First-principles data

Ga2PAs (space group P3m1) by GGA-PBEsol -> bulk modulus 76 GPa
ZrTi3N2 (space group Amm2, #38) by GGA-PBEsol -> bulk modulus 208 GPa
CeMn3Cr4O12 (space group Im-3, #204) by r2SCAN+U -> bulk modulus 219 GPa
half-Heusler MgCuBi by GGA-PBEsol -> bulk modulus 65 GPa
TiCuAl2 (space group P-6m2, #187) by EAM (force field) -> bulk modulus 85 GPa
CdZn(CO3)2 (space group P-1) by r²SCAN -> bulk modulus 118 GPa
Cs2NaInF6 (space group Fm-3m, #225) by GGA-PBEsol -> bulk modulus 39 GPa
Sc5B4N3 (space group P-3m1, #164) by GGA-PBE -> bulk modulus 193 GPa